First-principles data

Task: estimate the r²SCAN+rVV10 result for TiF<sub>4</sub> in I4/mmm, #139.
Answer: calculated density 3.50 g/cc and E<sub>coh</sub> 5.30 eV per atom
In experiments on TiF4 (Pnma), the density is 2.8 g/cm³ (298 K) and the cohesive energy is 5.06 eV per atom (heats of formation).

Task: estimate the r2SCAN result for PbMoF<sub>5</sub> in Amm2, #38.
Answer: calculated density 4.85 g/cc, energy above the lowest-energy combination of other phases 112 meV per atom and E<sub>coh</sub> 4.30 eV per atom

Task: estimate the PBE result for MnSe in P6<sub>3</sub>/mmc, #194.
Answer: calculated density 5.76 g/cc, energy above the lowest-energy combination of other phases 98 meV per atom, E<sub>coh</sub> 3.61 eV per atom and DOS at the Fermi level 0.06 per eV per atom
Experiment gives MnSe (cubic, Fm-3m) a density of 5.35 g/cm³. Experiment gives MnSe (α, Fm-3m) a cohesive energy of 697.9 kJ/mol (0 K, mass spectrometry).

Task: estimate the vdW-DF3-opt2 result for Bi<sub>2</sub>As in P-3m1, #164.
Answer: calculated density 8.97 g/cc and DOS at the Fermi level 0.13 per eV per atom

Q: What does r2SCAN give for Au<sub>3</sub>Ga<sub>2</sub>Sn in P6<sub>3</sub>/mmc, #194?
A: The calculated density is 11.65 g/cc, the energy above the lowest-energy combination of other phases is 34 meV per atom, the E<sub>coh</sub> is 3.36 eV per atom and the DOS at the Fermi level is 0.29 per eV per atom.

Q: What does r²SCAN+U give for RbCoO<sub>2</sub> in Ama2, #40?
A: The calculated density is 4.00 g/cc and the energy above the lowest-energy combination of other phases is 23 meV per atom.
Experiment gives RbCoO2 (orthorhombic, Pbca) a density of 4.46 g/cm³ (powder, directly measured, not X-ray density).

Task: estimate the PBE result for Cs<sub>2</sub>HfSe<sub>3</sub> in C2/m, #12.
Answer: calculated density 4.36 g/cc, energy above the lowest-energy combination of other phases 52 meV per atom and E<sub>coh</sub> 3.96 eV per atom

Q: What does r2SCAN give for Mg<sub>3</sub>Br<sub>5</sub>F in P31m, #157?
A: The calculated density is 3.43 g/cc, the energy above the lowest-energy combination of other phases is 64 meV per atom and the E<sub>coh</sub> is 3.41 eV per atom.

Task: estimate the PBEsol result for K<sub>2</sub>HF in P4/mmm, #123.
Answer: calculated density 2.075 g/cc, average nearest-neighbour interatomic distance 2.694 Å, avg. distance from F to its 6 NNs 2.698 Å and avg. distance from H to its 6 NNs 2.698 Å

Q: What does r²SCAN+rVV10 give for TlRa<sub>2</sub>Br<sub>5</sub> in I4/mcm, #140?
A: The calculated density is 6.15 g/cc, the energy above the lowest-energy combination of other phases is 74 meV per atom and the E<sub>coh</sub> is 3.69 eV per atom.

Task: estimate the r2SCAN result for CsLuO<sub>2</sub> in C2/c, #15.
Answer: calculated density 5.54 g/cc and E<sub>coh</sub> 5.30 eV per atom
When CsLuO2 (phase not stated) is measured, the density is 7.8 g/cm³.

Q: What does PBEsol give for ordered Mg<sub>0.25</sub>Cd<sub>0.75</sub>O in Pm-3m, #221?
A: The calculated density is 7.136 g/cc, the average nearest-neighbour interatomic distance is 2.313 Å, the lattice constant a is 4.626 Å, the avg. distance from Cd to its 6 NNs is 2.313 Å and the avg. distance from Mg to its 6 NNs is 2.313 Å.

Q: What does r2SCAN give for TiNbS<sub>2</sub> in P2<sub>1</sub>/m, #11?
A: The calculated density is 5.40 g/cc, the energy above the lowest-energy combination of other phases is 41 meV per atom, the E<sub>coh</sub> is 5.62 eV per atom and the DOS at the Fermi level is 0.41 per eV per atom.

Q: What does HSE06 give for KAuBi in P6<sub>3</sub>/mmc, #194?
A: The calculated density is 7.12 g/cc and the energy above the lowest-energy combination of other phases is 90 meV per atom.

Q: What does r2SCAN give for Li<sub>3</sub>CuW<sub>2</sub>O<sub>8</sub> in R-3m, #166?
A: The calculated density is 6.28 g/cc, the energy above the lowest-energy combination of other phases is 66 meV per atom and the E<sub>coh</sub> is 5.52 eV per atom.

Task: estimate the r²SCAN+rVV10 result for Ca<sub>3</sub>Cr<sub>2</sub>O<sub>4</sub>Br<sub>2</sub> in I4/mmm, #139.
Answer: calculated density 4.27 g/cc and E<sub>coh</sub> 5.17 eV per atom